{"formula": "barium niobium oxide BaNb₄O₆", "sg": "P4/mmm", "case": "O 1s core level, reference: IrO2, in space group 136", "xc": "DFT-r2SCAN", "binding energy from the Fermi level [eV]": 530.78, "binding energy shift [eV]": 0.78, "initial state part of the shift [eV]": 0.16, "screening part of the shift [eV]": 0.62}
{"formula": "AuCu I", "case": "Au 4f core level, reference: gold, in space group 225", "xc": "DFT-r2SCAN", "binding energy from the Fermi level [eV]": 84.30, "binding energy shift [eV]": 0.30, "initial state part of the shift [eV]": 0.35, "screening part of the shift [eV]": -0.05}